DFT-r2SCAN gives CePd2Al in Pnma a maximum local spin magnetic moment μ_spin within a sphere of 0.91 μB and an energy change from the most favourable altermagnetic order to the most favourable competing order of -10 meV per magnetic atom.
DFT-r2SCAN predicts that CaMnSn in P4/nmm has a maximum local spin magnetic moment μ_spin within a sphere of 4.13 μB.
r²SCAN+U predicts that Cr2TiO4 in I41/amd has a maximum local spin magnetic moment μ_spin within a sphere of 2.98 μB and an energy change from the most favourable altermagnetic order to the most favourable competing order of -0.8 meV per magnetic atom.
r²SCAN+rVV10 predicts that C24H24MnN6O4 in P-1 has a maximum local spin magnetic moment μ_spin within a sphere of 4.20 μB.